First-principles data

Formula; Space group; Method; Result
bcc Al; -; PET-OMat-S (machine-learned potential); "unit cell volume 34.23 Å³; number of atoms in the cell 2"
TiNbAu8; P4/m; MACE-MPA-0 (machine-learned potential); unit cell volume (10 atoms) 176.0 Å³
TaWMo2; P2/m; EAM (force field); unit cell volume (Z = 1) 64.90 Å³
Ba2C2Br; C2/c; MACE-MPA-0 (machine-learned potential); unit cell volume (Z = 4) 559.6 Å³